Simulation summary

BaPt6Sb4 (I-42m) by r²SCAN => energy above hull (E_hull) 106 meV atom⁻¹, cohesive energy (E_coh) 4.71 eV/atom, density of states at the Fermi energy 0.41 per eV per atom, unrenormalized Sommerfeld coefficient γ_0 10.6 mJ/(mol K²), D_calc 12.34 g/cm³, formation energy E_f calculated with spin–orbit coupling (SOC) -0.456 eV/atom
CuAg5 (P4/mmm) by r²SCAN => energy above hull (E_hull) 44 meV atom⁻¹, cohesive energy (E_coh) 3.00 eV/atom, density of states at the Fermi energy 0.26 per eV per atom, unrenormalized Sommerfeld coefficient γ_0 3.72 mJ/(mol K²), D_calc 10.22 g/cm³
Ti4C2SbTe (P-6m2) by r²SCAN => energy above hull (E_hull) 63 meV atom⁻¹, cohesive energy (E_coh) 5.64 eV/atom, density of states at the Fermi energy 0.51 per eV per atom, unrenormalized Sommerfeld coefficient γ_0 9.68 mJ/(mol K²), D_calc 6.42 g/cm³, formation energy E_f calculated with spin–orbit coupling (SOC) -0.793 eV/atom
ZrCu9 (C2/m) by r²SCAN => energy above hull (E_hull) 72 meV atom⁻¹, cohesive energy (E_coh) 4.08 eV/atom, density of states at the Fermi energy 0.40 per eV per atom, unrenormalized Sommerfeld coefficient γ_0 9.5 mJ/(mol K²), D_calc 8.74 g/cm³
Pt6Bi2As (C2/m) by r²SCAN => energy above hull (E_hull) 121 meV atom⁻¹, cohesive energy (E_coh) 4.72 eV/atom, density of states at the Fermi energy 0.66 per eV per atom, unrenormalized Sommerfeld coefficient γ_0 14.04 mJ/(mol K²), D_calc 16.56 g/cm³, formation energy E_f calculated with spin–orbit coupling (SOC) -0.014 eV/atom
Cu3Al (R-3m) by r²SCAN => energy above hull (E_hull) 91 meV atom⁻¹, cohesive energy (E_coh) 3.93 eV/atom, density of states at the Fermi energy 0.27 per eV per atom, unrenormalized Sommerfeld coefficient γ_0 2.56 mJ/(mol K²), D_calc 7.40 g/cm³
TiNi2Pd (P4/mmm) by r²SCAN => energy above hull (E_hull) 55 meV atom⁻¹, cohesive energy (E_coh) 5.00 eV/atom, density of states at the Fermi energy 0.23 per eV per atom, unrenormalized Sommerfeld coefficient γ_0 2.20 mJ/(mol K²), D_calc 8.98 g/cm³
Y2Ir4CuSi3 (P-4m2) by r²SCAN => energy above hull (E_hull) 38 meV atom⁻¹, cohesive energy (E_coh) 6.46 eV/atom, density of states at the Fermi energy 0.53 per eV per atom, unrenormalized Sommerfeld coefficient γ_0 12.4 mJ/(mol K²), D_calc 10.97 g/cm³, formation energy E_f calculated with spin–orbit coupling (SOC) -0.982 eV/atom
CePdTl (P-62m) by r²SCAN => energy above hull (E_hull) 0.0 meV atom⁻¹, cohesive energy (E_coh) 4.08 eV/atom, density of states at the Fermi energy 0.86 per eV per atom, unrenormalized Sommerfeld coefficient γ_0 6.06 mJ/(mol K²), D_calc 10.44 g/cm³, formation energy E_f calculated with spin–orbit coupling (SOC) -0.682 eV/atom
Nb3Fe8In (P3m1) by r²SCAN => energy above hull (E_hull) 25 meV atom⁻¹, cohesive energy (E_coh) 4.93 eV/atom, density of states at the Fermi energy 0.80 per eV per atom, unrenormalized Sommerfeld coefficient γ_0 22.6 mJ/(mol K²), D_calc 8.41 g/cm³
Ba2Pd4GaGe3 (P-4m2) by r²SCAN => energy above hull (E_hull) 53 meV atom⁻¹, cohesive energy (E_coh) 4.18 eV/atom, density of states at the Fermi energy 0.66 per eV per atom, unrenormalized Sommerfeld coefficient γ_0 15.5 mJ/(mol K²), D_calc 7.78 g/cm³
Dy3InC (Pm-3m) by r²SCAN => energy above hull (E_hull) 0.0 meV atom⁻¹, density of states at the Fermi energy 0.08 per eV per atom, unrenormalized Sommerfeld coefficient γ_0 0.90 mJ/(mol K²), D_calc 8.65 g/cm³
Mg8RuAg2 (Immm) by r²SCAN => energy above hull (E_hull) 50 meV atom⁻¹, cohesive energy (E_coh) 2.42 eV/atom, density of states at the Fermi energy 0.34 per eV per atom, unrenormalized Sommerfeld coefficient γ_0 8.7 mJ/(mol K²), D_calc 4.03 g/cm³
La5Ag2Si2 (Cmce) by r²SCAN => energy above hull (E_hull) 43 meV atom⁻¹, cohesive energy (E_coh) 4.33 eV/atom, density of states at the Fermi energy 1.00 per eV per atom, unrenormalized Sommerfeld coefficient γ_0 21.15 mJ/(mol K²), D_calc 6.19 g/cm³
Rb3AgCd2F9 (P-3m1) by r²SCAN => energy above hull (E_hull) 27 meV atom⁻¹, cohesive energy (E_coh) 3.48 eV/atom, density of states at the Fermi energy 0.18 per eV per atom, unrenormalized Sommerfeld coefficient γ_0 6.5 mJ/(mol K²), D_calc 4.93 g/cm³
Au4BiSb (Amm2) by r²SCAN => energy above hull (E_hull) 92 meV atom⁻¹, cohesive energy (E_coh) 3.01 eV/atom, density of states at the Fermi energy 0.36 per eV per atom, unrenormalized Sommerfeld coefficient γ_0 5.04 mJ/(mol K²), D_calc 13.42 g/cm³, formation energy E_f calculated with spin–orbit coupling (SOC) 0.114 eV/atom
MgIr2Si (Cmcm) by r²SCAN => energy above hull (E_hull) 61 meV atom⁻¹, cohesive energy (E_coh) 5.75 eV/atom, density of states at the Fermi energy 0.62 per eV per atom, unrenormalized Sommerfeld coefficient γ_0 5.88 mJ/(mol K²), D_calc 12.72 g/cm³, formation energy E_f calculated with spin–orbit coupling (SOC) -0.574 eV/atom
SrRh2H8 (Cmmm) by r²SCAN => energy above hull (E_hull) 69 meV atom⁻¹, cohesive energy (E_coh) 3.13 eV/atom, density of states at the Fermi energy 0.08 per eV per atom, unrenormalized Sommerfeld coefficient γ_0 2.0 mJ/(mol K²), D_calc 5.64 g/cm³
Fe4Co5 (I4/mmm) by r²SCAN => energy above hull (E_hull) 51 meV atom⁻¹, cohesive energy (E_coh) 4.84 eV/atom, density of states at the Fermi energy 0.60 per eV per atom, unrenormalized Sommerfeld coefficient γ_0 12.78 mJ/(mol K²), D_calc 8.41 g/cm³
Ta2Ir2Au (P4/mbm) by r²SCAN => energy above hull (E_hull) 55 meV atom⁻¹, cohesive energy (E_coh) 7.18 eV/atom, density of states at the Fermi energy 0.55 per eV per atom, unrenormalized Sommerfeld coefficient γ_0 6.45 mJ/(mol K²), D_calc 18.55 g/cm³, formation energy E_f calculated with spin–orbit coupling (SOC) -0.477 eV/atom
IrCu7Zn4 (P-1) by r²SCAN => energy above hull (E_hull) 55 meV atom⁻¹, cohesive energy (E_coh) 3.43 eV/atom, density of states at the Fermi energy 0.30 per eV per atom, unrenormalized Sommerfeld coefficient γ_0 8.4 mJ/(mol K²), D_calc 10.04 g/cm³, formation energy E_f calculated with spin–orbit coupling (SOC) -0.072 eV/atom
TiTa6Ru2 (C2/m) by r²SCAN => energy above hull (E_hull) 41 meV atom⁻¹, cohesive energy (E_coh) 7.52 eV/atom, density of states at the Fermi energy 0.61 per eV per atom, unrenormalized Sommerfeld coefficient γ_0 12.87 mJ/(mol K²), D_calc 14.75 g/cm³, formation energy E_f calculated with spin–orbit coupling (SOC) -0.305 eV/atom
La3Sb2O (Pnma) by r2SCAN+rVV10 => energy above hull (E_hull) 39 meV atom⁻¹, cohesive energy (E_coh) 5.58 eV/atom, density of states at the Fermi energy 0.61 per eV per atom, unrenormalized Sommerfeld coefficient γ_0 8.58 mJ/(mol K²), D_calc 6.34 g/cm³, formation energy E_f calculated with spin–orbit coupling (SOC) -2.058 eV/atom
Ti3TaGe2C2 (P3m1) by r²SCAN => energy above hull (E_hull) 6 meV atom⁻¹, cohesive energy (E_coh) 6.43 eV/atom, density of states at the Fermi energy 0.40 per eV per atom, unrenormalized Sommerfeld coefficient γ_0 7.60 mJ/(mol K²), D_calc 7.61 g/cm³, formation energy E_f calculated with spin–orbit coupling (SOC) -0.810 eV/atom